Calculated properties

Calculations on Co6TiSi4 (P-6m2) with PET-OMat-S (machine-learned potential) yield a cell volume of 128.4 Å³, a number of atoms in the cell of 11 and a volume per atom of 11.67 Å³. Calculations on KCo2Se2 (I4/mmm) with MS-PBEl (remark: doubtful: it relaxed to a cell whose proportions differ from the given one's by over 8%) yield a cell volume V (10 atoms) of 215.3 Å³. Calculations on hexagonal PbHOBr (P63mc) with HSEsol+SOC yield a volume of the unit cell of 156.0 Å³ and a number of formula units Z of 2. With PBE+U, we obtain for rutile MgF2 (P42/mnm) a cell volume V (Z = 2) of 67.69 Å³. Calculations on hexagonal Cs6Br5Cl (P-62m) with PBEsol yield a unit-cell volume of 545.4 Å³ and a number of formula units Z of 1. With r2SCAN, we obtain for rhombohedral Sc3Cu2Ga7 (R-3m) a volume of the conventional unit cell (hexagonal axes) of 584.3 Å³ and a number of formula units Z of 3. With r2SCAN, we obtain for rhombohedral Ag6MgF12 (R-3) a unit cell volume (hexagonal axes, 57 atoms) of 802.6 Å³. Calculations on monoclinic Mg(SCN)2 (P21/c) with r2SCAN yield a unit cell volume of 265.6 Å³ and a number of atoms in the cell of 14. Calculations on tetragonal Na3AuO2 (P42/mnm) with r2SCAN yield a unit-cell volume (Z = 4) of 425.5 Å³. Calculations on monoclinic SrSnS2 (P21/m) with PBEsol yield a unit cell volume of 204.9 Å³ and a number of formula units Z of 2. Calculations on trigonal BiPdSbO6 (P-31c) with r2SCAN yield a volume of the conventional unit cell of 237.2 Å³ and a number of formula units Z of 2. Calculations on YInSc2Ga2N6 (Cm) with BEEF-vdW yield a unit cell volume (24 atoms) of 309.2 Å³ and a volume per atom of 12.88 Å³.